{"compound": "LiBaPo3", "space_group": "Cmcm", "method": "r2SCAN+rVV10", "unit cell volume [Å³]": 690.4, "number of formula units Z": 4}
{"compound": "ordered Cd0.25Zn0.75O", "space_group": "R-3m", "method": "r²SCAN", "unit cell volume (hexagonal axes, 24 atoms) [Å³]": 254.1}
{"compound": "MgInGaSn", "space_group": "F-43m", "method": "r²SCAN", "unit cell volume [Å³]": 372.6, "number of atoms in the cell": 16}
{"compound": "Mg4La4N4SO3", "space_group": "Cm", "method": "HSE06", "unit cell volume [Å³]": 559.5, "number of formula units Z": 2}